DFT results

formula & symmetry & case & functional & remark & ΔHf [eV per atom] \\
\hline
K2CaTiSe4 & P-1 & P-1-type ordering & r2SCAN & - & -1.62 \\
SnGe7 & P-43m & - & r2SCAN & - & 0.04 \\
LiURuO6 & P-31c & - & r2SCAN & - & -2.24 \\
Ca2Rh & I4/mcm & - & r2SCAN & - & -0.33 \\
wolframite-type ScNbO4 & P2/c & - & MACE-MPA-0 (machine-learned potential) & - & -3.19 \\
BaYIn & P4/nmm & - & r2SCAN & - & -0.47 \\
CaFe3 & P4mm & - & r2SCAN & - & 0.51 \\
Mg5Rh6Ge & Immm & - & r2SCAN & - & -0.58 \\
Sc3Zr3MnTe2 & P-62m & - & r2SCAN & - & -0.56 \\
ScBiS3 & R3c & - & r2SCAN+D3(BJ)-ATM & doubtful: it includes the strain energy of another functional's geometry & -1.37 \\
Hf4NbGa3 & I4/mcm & - & r2SCAN & - & -0.50 \\
HfZrRh2Sb2 & R3m & - & r2SCAN & - & -1.10 \\